DFT results

BiSbV2O8 (P2), biaxial ε∥ = +1.5%, (100) plane; PBEsol; min. optical phonon freq. at Γ (imag. as negative) 26.20 cm-1; average electronic part of the relative permittivity 4.671; directionally averaged long-wavelength refractive index 2.161
Cu4Ag4Ge (I4/mmm); r2SCAN; min. optical phonon freq. at Γ (imag. as negative) 57.99 cm-1
L12 Ni3Fe (Pm-3m); PBEsol; min. optical phonon freq. at Γ (imag. as negative) 210.6 cm-1
Ga2Se2S (Cm), biaxial ε∥ = -4.5%, (100) plane; r2SCAN+D3(BJ); min. optical phonon freq. at Γ (imag. as negative) 34.47 cm-1
Ga4PAs2Sb (I-4); GFN1-xTB (tight binding); min. optical phonon freq. at Γ (imag. as negative) 55.38 cm-1
ordered Sn1.5Ge1.5Pb (R3m); PBEsol; min. optical phonon freq. at Γ (imag. as negative) 24.82 cm-1
NiFe2V (R-3m), lattice parameters set to MnFe2Ni values; r2SCAN (remark: doubtful); min. optical phonon freq. at Γ (imag. as negative) -73.81 cm-1
CsKPdGe2 (P-6m2); HSE06; min. optical phonon freq. at Γ (imag. as negative) 19.44 cm-1
Mo2IrRh (P4/mmm), +1.6% biaxial strain in the (001) plane; r2SCAN; min. optical phonon freq. at Γ (imag. as negative) 115.1 cm-1
ZnTlAlS4 (I-4); PET-OMAD-S (machine-learned potential); min. optical phonon freq. at Γ (imag. as negative) 75.29 cm-1; orientation-averaged phonon thermal conductivity at 300 K 5.596 W/mK; basal-plane (⊥ c) lattice thermal conductivity at T = 300 K 5.778 W/mK; κph ∥ c at 300 K 5.230 W/mK; average κL at 300 K (isotopically pure) 5.701 W/mK
TaPt (Cmcm); HSE06; min. optical phonon freq. at Γ (imag. as negative) 87.52 cm-1
NiV5 (P2/m), biaxial ε∥ = +0.5%, (001) plane; MEAM (force field); min. optical phonon freq. at Γ (imag. as negative) 118.2 cm-1
beta-copper(I) tetraiodomercurate(II) (I-42m); GFN1-xTB (tight binding); min. optical phonon freq. at Γ (imag. as negative) 54.85 cm-1
Al5CoTi2 (P4/mmm); PBEsol; min. optical phonon freq. at Γ (imag. as negative) 143.0 cm-1
2-MnP4 (P-1), +2% biaxial strain in the (010) plane; r2SCAN; min. optical phonon freq. at Γ (imag. as negative) 173.2 cm-1
Ga2CoNb (P4/mmm); r2SCAN; min. optical phonon freq. at Γ (imag. as negative) 114.1 cm-1
Ti4PAsBiSb (P2/m); HSE06; min. optical phonon freq. at Γ (imag. as negative) 55.92 cm-1
Y3MgN (Pmmm); r2SCAN; min. optical phonon freq. at Γ (imag. as negative) 99.12 cm-1
Al3GaSbAs3 (R3m), [1-100] axis strained uniaxially by -2.4%; r2SCAN; min. optical phonon freq. at Γ (imag. as negative) 46.61 cm-1
Ga5InB2As8 (R3m); r2SCAN; min. optical phonon freq. at Γ (imag. as negative) 32.83 cm-1
Ag3ZnBa (I4mm); PBEsol; min. optical phonon freq. at Γ (imag. as negative) 27.70 cm-1
double perovskite Ba2MgWO6 (Fm-3m); PBEsol; min. optical phonon freq. at Γ (imag. as negative) 117.5 cm-1; orientation-averaged phonon thermal conductivity at 300 K 6.222 W/mK; average κL at 300 K (isotopically pure) 6.293 W/mK
SrCa2O3 (P-3m1); rigid-ion Morse (force field); min. optical phonon freq. at Γ (imag. as negative) 133.9 cm-1
Sn4Fe2Ir2CaSr (C222); r2SCAN (remark: not the ground state); min. optical phonon freq. at Γ (imag. as negative) -49.22 cm-1
tin(IV) fluoride (SnF4) (I41md); PBEsol; min. optical phonon freq. at Γ (imag. as negative) 52.14 cm-1; average electronic part of the relative permittivity 2.388; directionally averaged long-wavelength refractive index 1.545; extraordinary minus ordinary refractive index -0.061
Ti2Ag (I4/mmm), -1.5% uniaxial strain along [001]; WC; min. optical phonon freq. at Γ (imag. as negative) 140.8 cm-1
POFCl2 (P21/c), pressure: 8 GPa; r2SCAN+D3(BJ); min. optical phonon freq. at Γ (imag. as negative) 78.24 cm-1
GaSnAgF6 (P312), biaxial ε∥ = -3%, (11-20) plane; r2SCAN; min. optical phonon freq. at Γ (imag. as negative) -53.04 cm-1; average electronic part of the relative permittivity 2.908; directionally averaged long-wavelength refractive index 1.705
ordered In0.5Ga0.5F3 (R-3); PET-MAD-S 1.6 (machine-learned potential); min. optical phonon freq. at Γ (imag. as negative) 137.6 cm-1
LaRa2SbO6 (R-3), [11-20] axis strained uniaxially by -1.5%; PBEsol; min. optical phonon freq. at Γ (imag. as negative) -26.91 cm-1; average electronic part of the relative permittivity 4.477; directionally averaged long-wavelength refractive index 2.116
ZnN6 (P21/c), +0.75% uniaxial strain along [010]; r2SCAN+D3(BJ); min. optical phonon freq. at Γ (imag. as negative) 31.98 cm-1
CuAlF4 (I-4); HSE06 (remark: doubtful: it relaxed to a cell whose proportions differ from the given one's by over 8%); min. optical phonon freq. at Γ (imag. as negative) 15.58 cm-1